crystal  symmetry  system  method  remark  result
Ag2Al2Se3S  C2, No. 5  V_Se, site at 0 0.71 0, multiplicity 2, Wyckoff letter a  r²SCAN with HSE06 band edges  -  number of unpaired electrons in the +2 charge state 0.00; number of unpaired electrons in the 0 charge state 0.00; number of unpaired electrons in the -1 charge state 1
Ba6SbS2Cl3  C2/m, No. 12  -  r²SCAN+rVV10  -  400–700 nm absorption cross section per volume of a sphere in water in the small-particle limit 8.4 μm²/μm³; 700–1350 nm absorption cross section per volume of a sphere in water in the small-particle limit 26 μm²/μm³
TiMn4Co10Ga5  R-3m, No. 166  -  r2SCAN meta-GGA  -  slope of ln(magnetic moment) vs. ln(volume) 1.05; bulk modulus 184 GPa
ZnZrTe2  Amm2, No. 38  -  r2SCAN meta-GGA  -  E_form -0.72 eV atom⁻¹
Ca3NiSn4  Pmmn, No. 59  -  r2SCAN meta-GGA  -  400–700 nm absorption cross section per volume of a sphere in water in the small-particle limit 16 μm²/μm³; 700–1350 nm absorption cross section per volume of a sphere in water in the small-particle limit 6.5 μm²/μm³
RaFeO3  R3m, No. 160  -  HSE06 hybrid DFT  -  maximum magnitude of the atomic-sphere moment μ(Fe) 3.87 μB
Tl2YInBr6  R3, No. 146  -  r²SCAN+rVV10  -  energy above the convex hull 63 meV atom⁻¹; E_coh per atom 3.41 eV atom⁻¹; mass per unit volume 5.12 g/cm3; formation energy per atom including spin-orbit coupling -1.315 eV atom⁻¹
Fd-3m La2Zr2O7(110) on Pm-3m KMgF3(110)  -  -  r²SCAN+rVV10 with HSE06 band edges  -  barrier height for holes going from La2Zr2O7 to KMgF3 3.23 eV; barrier height for electrons going from KMgF3 to La2Zr2O7 -1.02 eV
Sc2MnFeSi2C  Cm, No. 8  -  r2SCAN meta-GGA  -  ω_p 1.84 eV; RMS Fermi velocity 2.18 ×10⁵ m/s; ρλ 33.7 ×10⁻¹⁶ Ω m²; lowest plasma frequency ω_p 1.24 eV; ħω_p (max) 2.47 eV; resistivity × MFP along the best axis 20.1 ×10⁻¹⁶ Ω m²
Sr2PdTiO6  P2_1/c, No. 14  -  r2SCAN meta-GGA  -  volume 12.0 Å³ per atom
SnMoF6  C2/m, No. 12  -  r²SCAN+U  -  magnetic moment 0.25 Bohr magnetons per atom
Hf2MoAl3  R-3m, No. 166  -  r2SCAN meta-GGA  -  density of states at the Fermi level 0.61 per eV per atom
GaN  -  (Be_Ga–Be_Ga) defect complex  r2SCAN meta-GGA  -  (−2/−1) defect level above the top of the valence band 0.71 eV
KNaSmNbO5  P4/nmm, No. 129  -  r2SCAN meta-GGA  -  1D u_rms(K) at 0 K 0.069 angstrom; 1D u_rms(Na) at 0 K 0.058 angstrom; 1D u_rms(Sm) at 0 K 0.033 angstrom; 1D u_rms(Nb) at 0 K 0.033 angstrom; 1D u_rms(O) at 0 K 0.060 angstrom
Ge3As2Te6  R-3m  -  r²SCAN+rVV10  -  arsenic electric field gradient (V_zz) -0.73 ×10²¹ V/m²; asymmetry parameter of the electric field gradient at As 0.00; As NQCC (absolute value) 5.52 MHz; max. NQR freq. (As) 2.76 MHz
SrAgSCl  P4/nmm, No. 129  +2.4% uniaxial deformation along [001]  DFT (PBEsol)  doubtful  ⟨ε_∞⟩ 5.913; long-wavelength index of refraction (isotropic average) 2.432